{"formula": "V1 W1", "sg": "#227", "xc": "SCAN", "unit cell volume (16 atoms) [Å³]": 229.9}
{"formula": "Cu5 W1", "sg": "#182", "xc": "EAM (force field)", "unit cell volume (12 atoms) [Å³]": 150.1, "volume per atom [Å³]": 12.51}
{"formula": "Hg1 Na4 Se3", "sg": "#9", "xc": "r²SCAN+rVV10", "unit cell volume [Å³]": 893.1, "number of atoms in the cell": 32}
{"formula": "In1 Na1 Te5 Zn3", "sg": "#198", "xc": "r²SCAN+rVV10", "unit cell volume [Å³]": 1173, "number of atoms in the cell": 40}
{"formula": "disilver selenide (Ag2Se)", "sg": "#225", "xc": "DFT-r2SCAN", "unit cell volume (Z = 4) [Å³]": 261.2}
{"formula": "Ge1 O8 Pb1 Si2", "sg": "#71", "xc": "DFT-r2SCAN", "unit cell volume (24 atoms) [Å³]": 231.8, "volume per atom [Å³]": 9.656}
{"formula": "Cu4 Mo1", "sg": "#87", "xc": "DFT-r2SCAN", "unit cell volume (Z = 2) [Å³]": 123.9, "volume per atom [Å³]": 12.39}
{"formula": "Li1 Pt1 Sc1 Sn1", "sg": "#216", "xc": "r²SCAN+rVV10", "unit cell volume (16 atoms) [Å³]": 269.8, "volume per atom [Å³]": 16.86}
{"formula": "O6 Sr3 Tl2", "sg": "#55", "xc": "DFT-r2SCAN", "unit cell volume (Z = 4) [Å³]": 704.4, "volume per atom [Å³]": 16.01}
{"formula": "Au1 Ru1 Ta1", "sg": "#107", "xc": "DFT-PBEsol", "unit cell volume [Å³]": 96.26, "number of atoms in the cell": 6}
{"formula": "ZrPt5Cu2", "sg": "I4/mmm", "xc": "OFR2", "unit cell volume [Å³]": 235.0, "number of atoms in the cell": 16, "volume per atom [Å³]": 14.69}
{"formula": "Ge1 O4 Pb1 Rb2", "sg": "#59", "xc": "DFT-r2SCAN", "unit cell volume (Z = 2) [Å³]": 308.5}
{"formula": "Mo13 Ta1 Ti2", "sg": "#123", "xc": "DFT-PBEsol", "unit cell volume (Z = 1) [Å³]": 246.7}
{"formula": "B1 In2 La1 Ru2", "sg": "#123", "xc": "DFT-PBEsol", "unit cell volume [Å³]": 109.6, "number of formula units Z": 1, "volume per atom [Å³]": 18.26}
{"formula": "Nb4 Si3 Ta1", "sg": "#140", "xc": "DFT-PBEsol", "unit cell volume (Z = 4) [Å³]": 502.5}
{"formula": "inverse perovskite Sr3SnO", "xc": "DFT-PBEsol", "unit cell volume (Z = 1) [Å³]": 132.0}
{"formula": "BaCaNi3Ge2", "sg": "Pmma", "xc": "DFT-r2SCAN", "unit cell volume (14 atoms) [Å³]": 280.1}
{"formula": "K1 P2 S6 Sb1", "sg": "#4", "xc": "r²SCAN+rVV10", "unit cell volume [Å³]": 479.2, "number of atoms in the cell": 20}
{"formula": "Ba4 In5 La1", "sg": "#123", "xc": "DFT-r2SCAN", "unit cell volume (10 atoms) [Å³]": 372.4}
{"formula": "Al1 As2 In4 N3", "sg": "#8", "xc": "PET-OMAD-S (machine-learned potential)", "unit cell volume (Z = 2) [Å³]": 367.4}
{"formula": "Ba2IrInO6", "sg": "C2/m", "xc": "DFT-PBEsol", "unit cell volume (Z = 2) [Å³]": 275.5}
{"formula": "Nb3 Ru4 Sn1", "sg": "#166", "xc": "vdW-DF3-opt2", "unit cell volume (hexagonal axes) [Å³]": 381.1, "number of formula units Z": 3}
{"formula": "δ′-LiAl3", "xc": "DFT (LDA)", "unit cell volume [Å³]": 62.28, "number of atoms in the cell": 4}
{"formula": "GeTe", "sg": "P63mc", "xc": "r²SCAN+rVV10", "unit cell volume (Z = 2) [Å³]": 134.9, "volume per atom [Å³]": 33.73}
{"formula": "Co3Ni11As4P3", "sg": "P-6", "xc": "DFT-PBE", "unit cell volume [Å³]": 252.6, "number of atoms in the cell": 21}
{"formula": "Ca1 Hf1 P4 Y2", "sg": "#10", "xc": "DFT-PBEsol", "unit cell volume [Å³]": 167.1, "number of atoms in the cell": 8}
{"formula": "Cd1 Na2 S3 Se1 Si1", "sg": "#8", "xc": "DFT-PBEsol", "unit cell volume (16 atoms) [Å³]": 337.2}
{"formula": "C5H3I2N", "sg": "#42", "xc": "PBEsol+D3(BJ)", "unit cell volume (44 atoms) [Å³]": 643.1}
{"formula": "tetragonal zirconium trialuminide", "xc": "MACE-MPA-0 (machine-learned potential)", "unit cell volume (16 atoms) [Å³]": 275.0}
{"formula": "Au1 Cu1 Mn4 Pt2", "sg": "#21", "xc": "DFT-PBEsol", "unit cell volume [Å³]": 219.3, "number of formula units Z": 2}
{"formula": "anhydrite II (anhydrous calcium sulfate)", "xc": "DFT-PBEsol", "unit cell volume (Z = 4) [Å³]": 302.8, "volume per atom [Å³]": 12.62}
{"formula": "nickel monosilicide (NiSi)", "sg": "#141", "xc": "DFT-HSE06", "unit cell volume [Å³]": 88.04, "number of atoms in the cell": 8}